Simulation summary

When CdPdAu6 (space group I4/mmm) (at 4 GPa) is calculated with hybrid DFT (HSE06), the average volume per atom is 17.0 Å3/atom.
When Pt₃V (space group Pm3̄m) is calculated with DFT (r2SCAN), the ε″ (interband, 3 eV) is 22 and the ε″ (interband, 5 eV) is 6.6.